{"formula": "Hf2Zr2CN3", "sg": "P-3m1", "xc": "PBEsol", "density of states within about 0.2 eV of the Fermi energy [states/eV per atom]": 0.262, "isotropic shear modulus μ (Hill approximation) [GPa]": 163.1, "Hill Young's modulus E_H [GPa]": 404.7, "elastic stiffness c11 [GPa]": 506.3, "elastic stiffness c12 [GPa]": 154.1, "elastic stiffness c13 [GPa]": 113.7}
{"formula": "Sn", "case": "(110)-cut slab, t ≈ 8 Å, outermost Sn atoms replaced with Ge", "xc": "r2SCAN", "remark": "doubtful", "density of states within about 0.2 eV of the Fermi energy [states/eV per atom]": 0.449}
{"formula": "Lu4CO3", "sg": "Cmmm", "xc": "r2SCAN-L", "density of states within about 0.2 eV of the Fermi energy [states/eV per atom]": 0.263}
{"formula": "VFe2Pt3", "case": "(110)-cut slab, thickness ≈ 8 Å, indexed as {110} in the underlying tetragonal cell, Os substituted for the outermost Fe", "xc": "BEEF-vdW", "density of states within about 0.2 eV of the Fermi energy [states/eV per atom]": 1.258, "spin polarisation near the Fermi level [%]": 2.87, "largest local magnetic moment (spin contribution) [μB]": 2.690}
{"formula": "CuAuTe2", "sg": "P3m1", "xc": "revTPSS", "density of states within about 0.2 eV of the Fermi energy [states/eV per atom]": 0.652, "mean Fermi velocity ⟨v_F⟩ [10⁵ m/s]": 5.737}
{"formula": "Sc3InO", "sg": "Pmmm", "xc": "rev-vdW-DF2", "density of states within about 0.2 eV of the Fermi energy [states/eV per atom]": 0.596}
{"formula": "Mn2Fe5Pd", "sg": "P4mm", "xc": "HSE06", "density of states within about 0.2 eV of the Fermi energy [states/eV per atom]": 0.457, "spin polarisation near the Fermi level [%]": -62.08, "largest local magnetic moment (spin contribution) [μB]": 3.793}
{"formula": "IrSb", "sg": "Fm-3m", "xc": "LDA", "density of states within about 0.2 eV of the Fermi energy [states/eV per atom]": 0.532, "mean Fermi velocity ⟨v_F⟩ [10⁵ m/s]": 7.518, "total energy with respect to the P63/mmc structure [meV atom⁻¹]": 399.7}